Computed values

| compound | space group | theory | remark | result |
|---|---|---|---|---|
| Mg₂SSe | P4̄m2 | PET-OMAD-S+D3(BJ) (machine-learned potential) | - | unit-cell volume 94.07 Å³; number of formula units Z 1 |
| BaMg₆Al₃ | P2₁/c | r2SCAN | - | unit-cell volume (20 atoms) 481.0 Å³ |
| Ba2CrTaSO5 | I4mm | OFR2 | not the ground state | unit-cell volume 289.6 Å³; number of atoms in the cell 20 |
| HfSnPtTe₆ | P3m1 | rev-vdW-DF2 | - | unit-cell volume (9 atoms) 262.7 Å³ |
| LiGdHg₁₀Se₄S₈ | P1 | r2SCAN+rVV10 | - | unit-cell volume (Z = 1) 616.3 Å³ |
| In₃SbTe₂ (indium antimony telluride) | P3̄m1 | PBEsol | - | unit-cell volume 171.0 Å³; number of atoms in the cell 6 |
| Ge₅Si | P3m1 | r2SCAN | - | unit-cell volume (Z = 1) 133.8 Å³ |
| CsSnSbSe₃ | R3m | r2SCAN+rVV10 | - | unit-cell volume (hexagonal axes) 623.0 Å³; number of formula units Z 3 |
| Ca₂AlNbO₆ | C2/m | PBEsol | - | unit-cell volume (Z = 2) 220.7 Å³ |
| Pd9AgAl2 | P4/mmm | r2SCAN | - | unit-cell volume 177.8 Å³; number of atoms in the cell 12; volume per atom 14.82 Å³ |
| ThMnGe2 | Cmcm | r2SCAN | - | unit-cell volume (16 atoms) 325.8 Å³ |
| LaCu | R-3m | rev-vdW-DF2 | - | unit-cell volume (hexagonal axes, Z = 6) 302.9 Å³ |
| BaAg₂SiS₃Se | P1 | PBEsol | - | unit-cell volume (Z = 1) 184.8 Å³ |
| BaPb₃ | R3̄m | PET-OMAD-S (machine-learned potential) | - | unit-cell volume (hexagonal axes, Z = 9) 1176 Å³ |
| CuNb₂Sb₃ | P4̄m2 | LDA | - | unit-cell volume (6 atoms) 113.4 Å³; volume per atom 18.90 Å³ |
| Co2MnV3(PO4)6 | P1 | r2SCAN+U | - | unit-cell volume (36 atoms) 429.1 Å³; volume per atom 11.92 Å³ |